{"formula": "Zr3Ni2Ga6", "sg": "Pmmn", "xc": "r2SCAN meta-GGA", "states at the Fermi level [per eV per atom]": 0.38}
{"formula": "La2Ta3Ge4", "sg": "P2_1/c", "xc": "r2SCAN meta-GGA", "energy of formation [eV per atom]": -0.58}
{"formula": "Be2SeS", "sg": "I-42d", "case": "Va_Se", "xc": "r2SCAN with HSE06 band edges", "remark": "further charges may be stable", "zero phonon line (hole capture at charge +1) [eV]": 1.96, "relaxation energy (hole capture at charge +1) [eV]": 0.87, "mean phonon energy (hole capture at charge +1) [meV]": 48, "lower bound on the Huang Rhys factor (hole capture at charge +1)": 18.0, "classical barrier to nonradiative capture (hole capture at charge +1) [eV]": 0.35}
{"formula": "Rb2PtBrCl3", "sg": "Amm2", "xc": "HSE06 hybrid DFT", "computed band gap [eV]": 3.24}
{"formula": "ScZn2In", "sg": "Cmcm", "xc": "r2SCAN meta-GGA", "colour CIELAB (L*)": 82, "colour CIELAB (a*)": -3, "colour CIELAB (b*)": 5, "colour CIELAB (C*)": 5}
{"formula": "monoclinic ZrO2", "sg": "P2_1/c", "case": "Ti_Zr–Y_Zr complex", "xc": "HSE06 hybrid DFT", "remark": "shallow levels aren't counted", "lowest stable charge [e]": -2}
{"formula": "Ca2Sc3Pt4", "sg": "P21/c", "xc": "r2SCAN meta-GGA", "mean Bader charge (Ca) [e]": 1.39, "mean Bader charge (Sc) [e]": 1.61, "mean Bader charge (Pt) [e]": -1.90}
{"formula": "In3NPSb", "sg": "P3m1", "xc": "DFT-LDA", "volume [Å³ per atom]": 24.0}
{"formula": "Ti2ZnIn", "sg": "P4/mmm", "case": "(111) surface plane", "xc": "DFT (PBEsol)", "work function [eV]": 4.37}
{"formula": "FeV2S6", "sg": "C2/m", "xc": "PBEsol+DMFT", "largest lasting moment of a d shell in the paramagnet [μB]": 0.278, "largest instantaneous moment of a d shell [μB]": 1.766, "mass enhancement of the quasiparticles": 1.222}
{"formula": "HfNi9Sn2", "sg": "P4/mmm", "xc": "r2SCAN meta-GGA", "nearest neighbours (Hf–Ni) [Å]": 2.60, "nearest neighbours (Ni–Ni) [Å]": 2.60, "nearest neighbours (Ni–Sn) [Å]": 2.61}
{"formula": "BaB2S3O13", "sg": "Pnma", "xc": "r2SCAN meta-GGA", "strongest infrared line [cm-1]": 1039, "strongest infrared line's intensity [km/mol]": 2880, "total infrared intensity [km/mol]": 14250, "highest polar longitudinal frequency [cm-1]": 1380}